[r²SCAN+rVV10] SiC (carborundum) [P-6m2]: formation energy = -0.27 eV/atom; vs expt.: SiC (cubic, beta, F-43m): formation enthalpy -65.3 kJ/mol (298.15 K)
[DFT-r2SCAN] Ti2ZnB2 [I41/amd]: formation energy = -0.75 eV/atom
[DFT-r2SCAN] Pd6Tl2B [Fm-3m]: formation energy = -0.31 eV/atom
[DFT-r2SCAN] Na6MgO4 [P63mc]: formation energy = -1.64 eV/atom
[r²SCAN+rVV10] Ba2CuUO6 [I4/m]: formation energy = -2.89 eV/atom
[DFT-HSE06] Hg3Te2O4F4 [P-1]: formation energy = -1.22 eV/atom
[DFT-r2SCAN] Cs2NbPb2Sn3 [Cmcm]: formation energy = -0.20 eV/atom
[r²SCAN+rVV10] CsMo3S3 [P63/m]: formation energy = -0.97 eV/atom
[PBE+U] LiVPO4 [Cmcm]: formation energy = -2.55 eV/atom
[r²SCAN+rVV10] RbMn2AlO6 [Cm]: formation energy = -2.43 eV/atom
[DFT-r2SCAN] B2 ScMg [Pm-3m]: formation energy = -0.04 eV/atom
[DFT-r2SCAN] K4MgFeSe4 [I222]: formation energy = -1.24 eV/atom
[r²SCAN+rVV10] LiCd2InTe4 [I-42m]: formation energy = -0.63 eV/atom
[DFT-PBE] MgS2O6 [R-3]: formation energy = -1.61 eV/atom
[r²SCAN+U] FeI2 (iron diiodide) [C2/m]: formation energy = -0.43 eV/atom; vs expt.: FeI2 (P-3m1): formation enthalpy -113 kJ/mol (298 K)
[rev-vdW-DF2] K2PdF4 (potassium tetrafluoropalladate(II)) [P4/mmm]: formation energy = -2.23 eV/atom
[r²SCAN+rVV10] Na4SnO3 [Cc]: formation energy = -1.56 eV/atom
[rev-vdW-DF2] Y2InN3 [C2/m] (remark: doubtful: it includes the strain energy of another functional's geometry): formation energy = -1.27 eV/atom
[DFT-PBEsol] VNb3N4 [P-6m2]: formation energy = -1.29 eV/atom
[DFT-r2SCAN] VWB [Pnma]: formation energy = -0.53 eV/atom
[DFT-r2SCAN] Hf2ZrGeO8 [I-42m]: formation energy = -3.30 eV/atom
[r²SCAN+U+rVV10] MoO3·H2O [Cm]: formation energy = -1.52 eV/atom; vs expt.: MoO3(H2O) (phase not stated): formation enthalpy -1075 kJ/mol (298 K)
[r²SCAN+U] Pb2FeNbO6 [Amm2]: formation energy = -2.04 eV/atom
[DFT-r2SCAN] BiAsO4 (bismuth orthoarsenate) [P4/nbm]: formation energy = -1.39 eV/atom; vs expt.: BiAsO4 (phase not stated): formation enthalpy -795.21 kJ/mol (298.15 K)
[r²SCAN+rVV10] KCuF4 [Pnma]: formation energy = -2.23 eV/atom
[r²SCAN+rVV10] Ba2RuH6 [Fm-3m]: formation energy = -0.68 eV/atom
[r²SCAN+rVV10] Rb2I3Br [Cmcm]: formation energy = -1.19 eV/atom
[DFT-PBE] NbFe6Ge4Si2 [P6/mmm]: formation energy = -0.28 eV/atom
[DFT-r2SCAN] Ba2WO5 [Pnma]: formation energy = -2.95 eV/atom
[DFT-r2SCAN] CuAlSe2 [P-42c]: formation energy = -0.75 eV/atom
[r²SCAN+rVV10] PtGeTe [Pmn21]: formation energy = -0.46 eV/atom
[DFT-r2SCAN] TcRh5 [P4/mmm]: formation energy = -0.06 eV/atom